Calculations on tetragonal SnIr2ZrSb2 (P-4m2, #115) with r2SCAN+rVV10 yield a unit cell volume of 255.5 Å³, a number of formula units Z of 2 and a volume per atom of 21.29 Å³.
Calculations on Zr5C3Si2 (R-3m) with PET-OMat-S (machine-learned potential) yield a conventional cell volume (hexagonal axes) of 469.6 Å³, a number of atoms in the cell of 30 and a volume per atom of 15.65 Å³.
Calculations on tau-Al3Ni20B6 with r2SCAN yield a unit cell volume of 1118 Å³ and a number of formula units Z of 4.
Calculations on Cu2Al (C2/c) with r2SCAN yield a volume of the conventional unit cell of 148.3 Å³ and a number of atoms in the cell of 12.
With LDA, we obtain for Y2ScAlO6 (R-3) a unit cell volume (hexagonal axes) of 325.7 Å³, a number of formula units Z of 3 and a volume per atom of 10.86 Å³.
With PBE, we obtain for rhombohedral CdSnPBi (R3m, #160) a unit cell volume (hexagonal axes, Z = 3) of 387.4 Å³ and a volume per atom of 32.28 Å³.
With PBEsol, we obtain for hexagonal Ca5As3H (P6_3/mcm, #193) a volume of the conventional unit cell (18 atoms) of 398.6 Å³.
Calculations on tetragonal NiPt2Fe (P4/mmm, #123) with PBEsol yield a cell volume V of 52.70 Å³, a number of atoms in the cell of 4 and a volume per atom of 13.18 Å³.
Calculations on tetragonal PdRh6Mn (P4/mmm, #123) with r2SCAN yield a unit cell volume of 110.8 Å³ and a number of atoms in the cell of 8.
Calculations on orthorhombic C18H14N2O5 (Cmc2_1, #36) with r2SCAN+rVV10 yield a unit cell volume (156 atoms) of 1441 Å³ and a volume per atom of 9.240 Å³.
Calculations on tetragonal In2LiAgSe4 (I-4, #82) with rev-vdW-DF2 yield a unit cell volume (Z = 2) of 444.4 Å³ and a volume per atom of 27.77 Å³.
With r2SCAN+SOC, we obtain for tetragonal AuPdTi4 (P4/mmm, #123) a cell volume V (6 atoms) of 98.64 Å³ and a volume per atom of 16.44 Å³.